DFT results

At the r²SCAN+rVV10 level, C10H12S4 (P-1) shows an electron mass (at 4° from b) of 0.92 m_e, an electron mass (at 5° from the normal to the bc plane) of 4.6 m_e and an electron mass (at 11° from the normal to the ab plane) of 18 m_e.
According to r²SCAN, melt-quenched amorphous zirconium silicon oxide (Zr0.69Si0.31O2) (remark: a learned potential made the glass) has a static dielectric constant of 15.756.
According to r²SCAN, Ru3B (Cmcm, No. 63) has a colour CIELAB (L*) of 85, a colour CIELAB (a*) of 2, a colour CIELAB (b*) of 1 and a colour CIELAB (C*) of 2.
At the r²SCAN level, ZnSe(110) covered by Cd shows an interface energy of 0.0524 J/m².
At the r²SCAN level, Heusler InCo2Fe (Fm-3m, No. 225) shows a computed band gap of 0.0 eV.
At the PBEsol level, VLi3Te4 (P-43m, No. 215) shows a mean electron mass of 1.68 m_e.
At the r²SCAN level, Ga4In2NP4As (P1, No. 1) shows a lowest optical phonon at the zone centre (negative if imaginary) of 68.73 cm⁻¹.
According to r²SCAN, Zn3CrN4 (Pmn21) has a computed band gap of 1.3 eV.
At the r²SCAN level, AuIr3Y4 (P4/mmm, No. 123) (under 3 GPa) shows a computed band gap of 0.0 eV.
According to r²SCAN, the Mössbauer hyperfine parameters of 119Sn in SnPd14Cr (P4/mmm, No. 123) has an isomer shift against CaSnO3 or SnO2 (Sn) of 1.40 mm/s, a quadrupole splitting (Sn) of 0.15 mm/s, a field gradient Vzz (Sn) of -1.86 ×10²¹ V/m² and a field gradient's asymmetry (Sn) of 0.00.
At the r²SCAN level, GaNi2Mg2 (C2/c, No. 15) shows a bulk modulus of 89 GPa.
At the HSE06+SOC level, n-type conduction in MgCaSrAsP (Cmc21, No. 36) shows a highest power factor over relaxation time (300 K) of 3.8 ×10¹⁰ W/(m K² s), a highest power factor over relaxation time (600 K) of 12 ×10¹⁰ W/(m K² s) and a highest power factor over relaxation time (900 K) of 24 ×10¹⁰ W/(m K² s).
At the r²SCAN+rVV10 level, NpAg2Br5 (P1, No. 1) shows an energy above hull of 84 meV/atom, a cohesive energy of 3.44 eV/atom, a density of 5.99 g/cm³ and a formation energy with spin-orbit coupling of -1.075 eV/atom.
According to r²SCAN+rVV10, Sr2NBr(0001)/InSe(0001) (P63/mmc) has a work of separation of 0.164 J/m², a shortest distance across of 3.72 Å and an interface dipole of -0.180 eV.
According to HSE06, Y2SiAt2 (R-3m, No. 166) has a computed band gap of 0.5 eV.
At the r²SCAN level, NbAlO4 (C2/m, No. 12) shows a highest phonon frequency of 1041 cm-1, a highest longitudinal phonon frequency at gamma of 1041 cm-1, a mean phonon frequency of 430 cm-1, a Debye temperature of the mean phonon frequency of 825 K, a widest phonon gap of 12 cm-1 and a zero point energy of 80.0 meV/atom.
At the HSE06 level, Pt4RuTa (F-43m, No. 216) shows a lowest optical phonon at the zone centre (negative if imaginary) of -60.37 cm⁻¹.
According to r²SCAN+rVV10, GeAsP (P21, No. 4) (for T = 300 K) has a lattice thermal conductivity within one 100 nm grain (a) of 7.3 W/(m K), a lattice thermal conductivity within one 100 nm grain (b) of 8.3 W/(m K) and a lattice thermal conductivity within one 100 nm grain (c) of 1.4 W/(m K).
At the r²SCAN+rVV10 level, C20H26CdN4O12S2 (P-1, No. 2) shows a distance to the next valence band of 0.02 eV.
According to HSE06, MnCd3Te4 (Pmm2, No. 25) has a computed least direct gap of 2.01 eV.
According to r²SCAN+U, SrCoWO6 (C2) has a net moment of 0.0 μB/atom.
At the r²SCAN level, AgScF4 (Cmmm) shows an electrons per atom (filled shells, Ag 4d) of 9.9, a band centre from the valence band top (filled shells, Ag 4d) of -0.79 eV, an electrons per atom (filled shells, Sc 3d) of 1.0, a band centre from the valence band top (filled shells, Sc 3d) of -5.07 eV, an electrons per atom (filled shells, F 2p) of 5.6 and a band centre from the valence band top (filled shells, F 2p) of -4.37 eV.
According to r²SCAN+rVV10, Bi5ZnK6 (Pmmn, No. 59) has a mean Bader basin volume (K) of 25.4 Å³, a mean Bader basin volume (Zn) of 24.8 Å³ and a mean Bader basin volume (Bi) of 59.7 Å³.
At the HSE06 level, NaV3O6(SO4)2 (R32) shows a computed least direct gap of 3.59 eV and a computed band gap with spin-orbit coupling of 3.47 eV.
At the PBEsol level, Tb2Al (P63/mmc) shows an energy of formation of -0.3 eV/atom.
At the optB88-vdW level, GaInSSe (Cm, No. 8) shows a hole mass (harmonic mean over directions) of 0.168 m_e.
According to DD-RSH-CAM, a carbon atom occupying a zirconium lattice site (C_Zr) in ZrHfO4 (Cmmm, No. 65) has a transition level above valence band (+4/+1) of 1.63 eV, a transition level below conduction band (+4/+1) of 4.83 eV, a transition level above valence band (+1/0) of 1.81 eV, a transition level below conduction band (+1/0) of 4.65 eV, a transition level above valence band (0/-2) of 5.31 eV and a transition level below conduction band (0/-2) of 1.14 eV.
According to vdW-DF-C09, Ir4FeSr2Ge3 (P-4m2, No. 115) (+1.5% strain applied along the [110] axis) has a net moment of 0.3 μB/atom.
At the r²SCAN level, V17Mn3Si12 (Amm2) shows a states at the Fermi level per eV per atom of its element (V 3d) of 0.83, a states at the Fermi level per eV per atom of its element (Mn 3d) of 0.45 and a states at the Fermi level per eV per atom of its element (Si 3p) of 0.073.
At the MACE-MPA-0 (machine-learned potential) level, ZrVNb2N4 (P3m1) shows a bulk modulus of 292 GPa.
At the r²SCAN level, CuHfP2 (P4/nmm, No. 129) shows an interband ε2 (3 eV) of 16 and an interband ε2 (5 eV) of 11.
According to r²SCAN+rVV10, Ir2MnHf3 (110) (P4/mmm, No. 123) (9.2 Å thick film) has a net moment of 0.3 μB/atom.